First-principles data

YSc<sub>5</sub>N<sub>6</sub> (C2/m)
functional: r2SCAN meta-GGA
atomic volume: 11.9 Å³/atom

Y2GaSi2 (C2/m)
functional: r2SCAN meta-GGA
atomic volume: 20.5 Å³/atom